Calculated properties

monoclinic Ba3Fe2Ge4O14 (C2) was studied in r2SCAN+U, where its effective mass of electrons equals 33.00 m_0. CaMnOS (Pnma) was studied in DFT (r2SCAN), where its effective mass of electrons equals 1.50 m_0. Within r2SCAN+rVV10, trigonal HfZrSiO6 (P3m1) (cell parameters taken from HfZrTiO6) is found to have an effective mass of electrons of 1.58 m_0. Within r2SCAN+rVV10, tetragonal KMgSb (P4/nmm) is found to have an effective mass of electrons of 0.32 m_0. Within DFT-PBEsol, hexagonal FrAlTe2 (P63/mmc) is found to have an effective mass of electrons of 0.30 m_0. Within DFT (r2SCAN), monoclinic SrHfS3 (strontium hafnium sulfide) (P21/m) is found to have an effective mass of electrons of 0.56 m_0. H2InBr5 (P1) was studied in DFT (LDA), where its effective mass of electrons equals 0.72 m_0. Within DFT (r2SCAN), orthorhombic CuNiSbS4 (Imma) is found to have an effective mass of electrons of 0.50 m_0.